Compound & Space group & Method & Remark & Result \\
\hline
Fm-3m Cu(110) on P42/mnm TiO2(100) & - & r2SCAN+rVV10 & this method failed a lab check: work of separation & interface separation energy 1.03 J/m2 \\
GaInCdTeSe3 & P1, No. 1 & r2SCAN+rVV10 & - & ΔEf -0.65 eV atom⁻¹ \\
Mg2Ba2GeSi & P-6m2, No. 187 & DFT (r2SCAN) & - & rate of change of the band gap with pressure -21.1 meV/GPa; calculated derivative of the band gap with respect to ln V 0.74 eV; calculated direct band gap deformation potential ∂Eg,dir/∂ln V -1.56 eV; bulk modulus of elasticity 34.8 GPa \\
InCrTi2 & P4/mmm, No. 123 & DFT (r2SCAN) & - & real part of the dielectric function at 633 nm 15; imaginary part of the dielectric function at 633 nm 24 \\